Computed values

zinc-blende GaP (F-43m), Si on Ga's site next to a vacancy of P / DFT (r2SCAN) (remark: Si_Ga–v_P can rearrange into a lower defect) / ε(2+/0) − Ev 0.57 eV / ε(0/-) − Ev 1.18 eV
BaMg2P2 (P-3m1) / r2SCAN + SOC / 900 K conductivity-to-relaxation-time ratio (undoped) 0.0019 ×10¹⁸ per Ω m s
LaYO2(O2) (Cm) / DFT (r2SCAN) / effective electron mass at 39° to the c direction 0.84 mₑ / conduction-band effective mass along b 1.4 mₑ / me* at 39° from the (100) plane normal 21 mₑ
Ba2AgZn4Ga3 (P-4m2) / DFT (r2SCAN) / L* value 81 / a* 0.00 / CIE b* 5 / CIELAB chroma C* 5